{"compound": "ZnNi4O5", "space_group": "C2/m", "method": "Boltzmann equation in r²SCAN+U", "remark": "without scattering by spins", "ratio of κ_ph along the most conductive direction to that along the least conductive (300 K, Boltzmann equation, r²SCAN+U)": 1.49, "lowest directional κ_L at room temperature (r2SCAN+U, phonon BTE) [W/(m·K)]": 15.24, "directionally averaged κ_L at room temperature (BTE, r2SCAN+U) [W/(m·K)]": 19.29, "mean phonon thermal conductivity κ_ph at room temperature and 20 nm grain size calculated using r2SCAN with a Hubbard U correction [W/(m·K)]": 6.17}
{"compound": "BaMn2O4", "space_group": "P2_1/m", "method": "Boltzmann equation in r²SCAN+U", "remark": "without scattering by spins", "ratio of κ_ph along the most conductive direction to that along the least conductive (300 K, Boltzmann equation, r²SCAN+U)": 3.16, "lowest directional κ_L at room temperature (r2SCAN+U, phonon BTE) [W/(m·K)]": 3.35, "average κ_lat (r2SCAN+U, 300 K) [W/(m·K)]": 5.88}